DFT results

r²SCAN shifted to the HSE06 gap run on Ra2PoF8 (Imm2) finished: long-wavelength refractive index = 1.69, electronic dielectric constant = 2.84, refractive index n (λ = 589 nm) = 1.70, zero-frequency electronic birefringence Δn(0) = 0.052, 589 nm birefringence = 0.055, Abbe number (νd) = 55
r²SCAN shifted to the HSE06 gap run on silver plumbite (C2/c) finished: long-wavelength refractive index = 2.51, electronic dielectric constant = 6.30, refractive index n (λ = 589 nm) = 2.71, zero-frequency electronic birefringence Δn(0) = 0.064, 589 nm birefringence = 0.087, photon energy hν at the 1 per micron onset of direct absorption = 2.95 eV